Computed values

Compound & Space group & Method & Remark & Total magnetic moment [μB per formula unit] \\
\hline
Li2NiO2 & Immm & r2SCAN+U & - & 0.00 \\
Bi$_2$Si$_2$O$_7$ & No. 5 & DFT (r2SCAN) & - & 0.00 \\
GaWCo$_2$ & No. 225 & DFT (r2SCAN) & - & 2.97 \\
AuCu$_4$KS$_2$ & No. 123 & DFT (r2SCAN) & - & 0.00 \\
α-Li2MnSnS4 & - & DFT (r2SCAN) & - & 0.00 \\
ZrIn$_8$Bi$_8$Sr$_7$Ba$_8$O$_{48}$ & No. 1 & B3LYP & - & 0.00 \\
InCu$_3$O$_6$ & No. 65 & DFT (r2SCAN) & - & 0.00 \\
SrN & No. 12 & DFT (r2SCAN) & - & 0.00 \\
K$_2$TiO$_6$H$_6$ & No. 148 & DFT (r2SCAN) & - & 0.00 \\
Dy$_2$O$_2$Se & No. 164 & EV93 & other calculations of this phase find no net moment & 10.0 \\
LiB$_4$ & No. 141 & DFT (r2SCAN) & - & 0.00 \\
TiTe$_5$ & No. 63 & rev-vdW-DF2 & - & 0.00 \\